We ran r²SCAN shifted to the HSE06 gap on Pr2(HPO3)3·H2O (#14) and found that its zero-frequency electronic refractive index is 1.67, its high-frequency dielectric constant is 2.78, its real refractive index (589 nm) is 1.68, its optical anisotropy Δn in the long-wavelength limit is 0.040, its birefringence at 589 nm is 0.042 and its Abbe number is 63. We ran DFT (r2SCAN) on Y2AuIn (#38) and found that its bulk modulus B0 is 74 GPa. When Na3PaF7 (#8) is calculated with r²SCAN shifted to the HSE06 gap, the zero-frequency electronic refractive index is 1.43, the high-frequency dielectric constant is 2.04, the real refractive index (589 nm) is 1.44, the optical anisotropy Δn in the long-wavelength limit is 0.010, the birefringence at 589 nm is 0.010 and the Abbe number is 49. When ZrPt3/6H-SiC (0001) is calculated with r²SCAN with HSE06 band edges (remark: this method failed its lab check), the n-type Schottky barrier is 1.73 eV and the p-type Schottky barrier is 1.18 eV.